Calculated properties

Crystal; Space group; System; Functional; Remark; Result; measured
RbAgTe; P63/mmc; -; r2SCAN+rVV10; -; "number of electrons in occupied 5p states per Te atom 5.0; DOS-weighted average of E − E_VBM over occupied Te 5p states -2.20 eV"; -
CaAg2SiSe4; I222; Se-site vacancy, optimal growth conditions for forming the defect; r2SCAN+rVV10 with HSE06 band edges; further charges may be stable; formation energy E_f of the defect with charge 0 for a Fermi level at the top of the valence band 1.21 eV; -
La3Pd2CuIn3; P-62m; (10-10) facet, La-terminated, with Pd beneath; DFT (r2SCAN); -; mean of the two principal surface stresses (tension positive) 0.9 N/m; -
BaPdAuSn2; P4/nmm; -; DFT (r2SCAN); -; "number of electrons in occupied 5p states per Ba atom 6.0; Ba 5p-band center vs. E_F (occupied states) -13.70 eV; number of electrons in occupied 4d states per Pd atom 9.4; Pd 4d-band center vs. E_F (occupied states) -3.13 eV; number of electrons in occupied 5d states per Au atom 9.7; Au 5d-band center vs. E_F (occupied states) -4.94 eV"; -
C18H8Cl4O2; C2/c; -; r2SCAN+rVV10; -; "ΔE_hull 300 meV per atom; cohesive energy E_c 5.34 eV atom⁻¹; ρ 1.73 g/cm3"; -
thorium ditelluride (ThTe2); P-3m1; -; HSE06+D3; -; formation enthalpy -1.27 eV atom⁻¹; -
MgAlO(PO4); P21/c; -; DFT (r2SCAN); -; "effective mass of electrons at an angle of 43° to the crystallographic a axis 0.49 m_e; electron effective mass along [010] 0.49 m_e; electron effective mass along a direction 43° from the reciprocal axis c* 0.50 m_e"; -
Sc4As3S; Cmmm; -; DFT (r2SCAN); -; "Sc RMS displacement per axis at 298 K 0.081 Å; As RMS displacement per axis at 298 K 0.072 Å; S RMS displacement per axis at 298 K 0.077 Å"; -
ordered GaP0.5Sb0.5; Cm; (010) facet, film 10.2 angstroms in thickness; PBEsol+D3(BJ); -; E_vac − E_CBM 4.06 eV; -
Hf2RuOs; Fm-3m; (211) surface; r2SCAN+rVV10; -; E_vac − E_F 3.67 eV; -
C6H8NNaO5; Ima2; -; r2SCAN+rVV10; -; "ΔE_hull 293 meV per atom; cohesive energy E_c 4.61 eV atom⁻¹; ρ 1.56 g/cm3"; -
NaCl-type zinc(II) sulfide; -; (001) in-plane biaxial strain of -0.8%; DFT (r2SCAN); -; "ρ 5.028 g/cm3; mean nearest-neighbour distance 2.511 Å; minimum distance from Zn to its nearest neighbors 2.511 Å; first-shell Zn bond distance (max.) 2.551 Å; (001) out-of-plane strain 0.764 %"; unstrained ZnS (phase not stated): density 4100 kg/m³ (Ag-activated scintillator)
TaMo3Ge4Si4; Pm; -; hybrid DFT (HSE06); -; density of electronic states g(E) within roughly 0.4 eV on either side of the Fermi level 0.158 states/eV per atom; -
La4Mn3Sb8; I-42m; -; r2SCAN+rVV10; -; "Sb 5s-band center vs. E_F (occupied states) -9.58 eV; number of electrons in occupied 5p states per Sb atom 3.6; Sb 5p-band center vs. E_F (occupied states) -2.88 eV"; -
ZnScAlSSe3; P1; -; DFT (LDA); doubtful; directional harmonic mean hole mass ⟨1/m_h*⟩⁻¹ 1.952 m_e; -
FrBiSe2; R-3m; -; r2SCAN+rVV10; -; "V_zz at the Se nucleus -3.46 ×10²¹ V/m²; EFG asymmetry (Se) 0.00"; -